DFT results

CsKWO2F4 (Ama2), temperature: 300 by Boltzmann equation in PET-MAD, on a structure that the potential relaxed and DFT didn't → MLIP-BTE average phonon linewidth normalized by frequency at 300 K 9.00 %
SrCu₃Ge₄O₁₂ (Im3̄, cubic), temperature: 300 by Boltzmann equation in PET-OMat, on a structure that the potential relaxed and DFT didn't → MLIP-BTE average phonon linewidth normalized by frequency at 300 K 1.50 %, four-phonon scattering fraction for heat-carrying phonons at 300 K (BTE, MLIP) 2.8 %